Simulation summary

| Formula | Symmetry | Case | Method | Result |
|---|---|---|---|---|
| trigonal Eu2Co2O2SeS | #156 | - | r2SCAN | hull distance 7 meV per atom; E_coh 5.00 eV atom⁻¹; N(E_F) 0.36 per eV per atom; bare electronic specific heat coefficient γ 6.72 mJ/(mol K²); crystal density 6.53 g/cm^3 |
| trigonal NiAlIrO6 | #163 | - | r2SCAN+U | hull distance 114 meV per atom; N(E_F) 0.31 per eV per atom; bare electronic specific heat coefficient γ 6.57 mJ/(mol K²); crystal density 6.97 g/cm^3; formation enthalpy with spin-orbit coupling -1.510 eV atom⁻¹ |
| trigonal Mg3Pd2Pt | #164 | - | r2SCAN | hull distance 3 meV per atom; E_coh 3.96 eV atom⁻¹; N(E_F) 0.33 per eV per atom; bare electronic specific heat coefficient γ 4.68 mJ/(mol K²); crystal density 8.54 g/cm^3; formation enthalpy with spin-orbit coupling -0.772 eV atom⁻¹ |
| tetragonal La2PdZnAs2O2 | #115 | under uniaxial strain of +1.6% in the [100] direction, other dimensions fixed | PBEsol+DMFT | linear specific heat coefficient γ 9.992 mJ/(mol K²) |
| tetragonal BaZnGa3 | #119 | - | r2SCAN | hull distance 5 meV per atom; E_coh 2.86 eV atom⁻¹; N(E_F) 0.33 per eV per atom; bare electronic specific heat coefficient γ 3.85 mJ/(mol K²); crystal density 6.21 g/cm^3 |
| orthorhombic ordered Zr0.25Ti0.75 | #59 | - | r2SCAN | hull distance 46 meV per atom; E_coh 4.89 eV atom⁻¹; N(E_F) 0.94 per eV per atom; bare electronic specific heat coefficient γ 2.22 mJ/(mol K²); crystal density 5.17 g/cm^3 |
| tetragonal K4Ag3Cl10 | #139 | - | r2SCAN+rVV10 | hull distance 11 meV per atom; E_coh 2.98 eV atom⁻¹; N(E_F) 0.25 per eV per atom; bare electronic specific heat coefficient γ 10.0 mJ/(mol K²); crystal density 3.11 g/cm^3 |
| rhombohedral K3Sr3OsO8 | #166 | - | r2SCAN | hull distance 69 meV per atom; E_coh 4.66 eV atom⁻¹; N(E_F) 0.16 per eV per atom; bare electronic specific heat coefficient γ 5.5 mJ/(mol K²); crystal density 4.25 g/cm^3; formation enthalpy with spin-orbit coupling -2.080 eV atom⁻¹ |